W0.75Cr0.25Te2 (space group P63/mmc), random alloy
functional: r²SCAN+rVV10
V/N: 25.9 A^3/atom

ScPd (space group Cmcm)
functional: r²SCAN
color coordinate L*: 76
colour parameter a*: 1
CIE 1976 b* coordinate: 9
chroma C*: 9

Al₄CO₄ (aluminum tetraoxycarbide) (space group #36), (010) surface plane, outermost layer O (out of CO), subsurface C (out of CO) and 2 Al
functional: r²SCAN
calculated Eg,surf: 2.20 eV

ScAuAl4Ge2 (space group R-3m)
functional: r²SCAN
DOS(EF) (with SOC): 0.22 per eV per atom

La₂Ir₃CuTl₄ (space group #115)
functional: r²SCAN
V/N: 22.9 A^3/atom

In₃Al₃P₂As₄ (space group #156), +0.75% (0001) biaxial strain
functional: SevenNet-l3i5 (machine-learned potential)
V/N: 25.7 A^3/atom

Au₃NbSeTe₃ (space group #160)
functional: r²SCAN0
calculated bandgap energy: 2.39 eV

Fr₂NaBiI₆ (space group #225)
functional: r²SCAN+rVV10
energy above the convex hull: 26 meV atom⁻¹
ρ: 5.23 g cm⁻³
ΔEf with SOC: -1.166 eV per atom